Calculated properties

Tm2Pd2In (space group P4/mbm) / r²SCAN / interband ε2 at 0.5 eV 86 / interband ε2 at 0.75 eV 62 / interband ε2 at 1 eV 40 / interband ε2 at 1.25 eV 24 / interband ε2 at 1.5 eV 19 / interband ε2 at 2 eV 13
CaRuB (space group P4/nmm), V_B⁰, pure-element reservoirs, 24-atom supercell / MACE-MPA-0 (machine-learned potential) / defect formation energy 2.1 eV
MgInGaTe4 (space group I-4), temperature: 600 K / r2SCAN+rVV10 / phonon frequency at which cumulative κ_lat reaches 50% of the total 28 cm^-1 / phonon frequency at which cumulative κ_lat reaches 90% of the total 61 cm^-1
Sr8AgBi5 (space group I-4) / r2SCAN+rVV10 / mean atomic volume 37 A^3/atom
Ni3VSb2(PO4)6 (space group R3) / r2SCAN+U / E_hull 122 meV per atom / ρ 3.78 g/cc / SOC-corrected formation energy -2.041 eV atom⁻¹
DyCl3 (021) deposited on MoSe2 (0001) / r2SCAN+rVV10 / work per unit area to separate the interface into two free surfaces 0.136 J/m2 / shortest film–substrate distance 3.34 Å / interfacial dipole -0.0518 eV
Fe2Co2Pt3 (space group Cmmm) / r²SCAN / interband ε2 at 0.5 eV 42 / interband ε2 at 0.75 eV 42 / interband ε2 at 1 eV 42 / interband ε2 at 1.25 eV 40 / interband ε2 at 1.5 eV 35 / interband ε2 at 2 eV 30
Fe3Co2Ga3 (space group R3m) / r²SCAN / dNN(Co–Ga) 2.45 Å / dNN(Fe–Ga) 2.46 Å / NN Fe–Fe separation 2.51 Å
A15 V3Ga (space group Pm-3n) / AM05 / lowest zone-center optical phonon frequency (negative if imaginary) 107.8 cm^-1
BaCr2(P2O7)2(01-1) surface (space group P-1), outermost layer O (out of CrO), subsurface Cr (out of CrO) and O, from the bulk band edges / HSE06 / surface ionization energy 7.7 eV
ScZr2Te4 (space group C2/m) / r2SCAN+rVV10 / ΔHf -1.2 eV atom⁻¹
CrPt5Sb (space group P4/mmm) / r²SCAN / resistivity × MFP, worst axis 16.9 ×10⁻¹⁶ Ω m² / transport spin polarization Pt 36 %
Ca2CoZnC (space group P4/mmm) / r²SCAN / average QTAIM atomic volume of Ca 13.9 Å3 / average QTAIM atomic volume of Co 20.4 Å3 / average QTAIM atomic volume of Zn 30.2 Å3 / average QTAIM atomic volume of C 15.7 Å3
Ga4AlBN2As4 (space group Cm) / HSE06 / calculated band gap 0.0 eV
Co2InSnO6 (space group R3) / r2SCAN+U / net spin magnetisation including spin-orbit coupling 3.00 μB per formula unit
In7AlPAs7 (space group Pmm2), In_As⁰ (site 7 of 7), pure-element reservoirs, 32-atom supercell / vdW-DF2 (remark: doubtful: it includes the strain energy of another functional's geometry) / defect formation energy 2.2 eV
NiB (010) deposited on monoclinic Al2O3 (100) / r2SCAN+rVV10 (remark: this method failed a lab check: work of separation) / work per unit area to separate the interface into two free surfaces 0.873 J/m2
NbNi3Zn2 (space group P4/mmm) / r²SCAN / dNN(Ni–Zn) 2.47 Å / dNN(Nb–Ni) 2.69 Å
VCoPt2 (space group P4/mmm) / r²SCAN / ΔHf -0.4 eV atom⁻¹
Pd2CdIn2 (space group P-3m1) / r2SCAN, for its lowest face / specific surface energy 0.95 J/m2 / Φ 4.34 eV
Y3RhIr2InSn2 (space group Amm2) / r²SCAN / shear modulus G 39.5 GPa / modulus of elasticity in tension 107 GPa / Poisson ratio (ν) 0.35 / ρ 9.70 g/cc / K 120 GPa / elastic anisotropy index Aᵁ 0.98
TaCoNi4 (space group F-43m) / r²SCAN / NN Ni–Ni separation 2.30 Å / dNN(Co–Ni) 2.71 Å / dNN(Ta–Ni) 2.72 Å
BaCa2Pd (space group Cmcm) / r²SCAN / R at λ = 450 nm 47 % / R at λ = 550 nm 57 % / R at λ = 633 nm 60 % / R at λ = 650 nm 60 %
CuBC4N4 (space group P-43m) / r²SCAN / average Cu vibrational frequency ωav 140 cm^-1 / average B vibrational frequency ωav 814 cm^-1 / average C vibrational frequency ωav 752 cm^-1 / average N vibrational frequency ωav 559 cm^-1